Simulation summary

| Compound | Space group | Functional | Result |
|---|---|---|---|
| TaCo2B2 | No. 144 | r2SCAN | D_calc 11.05 g/cm3; cohesive energy (E_coh) 6.40 eV/atom; density of states at the Fermi level 0.41 per eV per atom |
| Cs2TiW3O12 | No. 166 | HSE06, of the electrons alone, at long wavelengths | birefringence Δn 0.006; RI 2.208 |
| TlTcO4 | No. 88 | r2SCAN+rVV10 | volume 17 Å^3/atom |
| ordered Ba0.5Sr0.5ZrO3 | No. 26 | r2SCAN | formation energy from the elements -3.6 eV/atom |